{"formula": "IrPtCu", "sg": "P4/nmm", "xc": "hybrid DFT (HSE06)", "unit cell volume [Å³]": 82.17, "number of atoms in the cell": 6, "volume per atom [Å³]": 13.69}
{"formula": "Sn3SiS8", "sg": "P-4", "xc": "DFT (r2SCAN)", "unit cell volume (12 atoms) [Å³]": 323.9}
{"formula": "CdCuGaS3", "sg": "Cm", "xc": "SOGGA", "unit cell volume [Å³]": 240.5, "number of formula units Z": 2}
{"formula": "HgTe2Zn", "sg": "P3m1", "xc": "MACE-MPA-0+D3(BJ) (machine-learned potential)", "unit cell volume [Å³]": 127.2, "number of formula units Z": 1}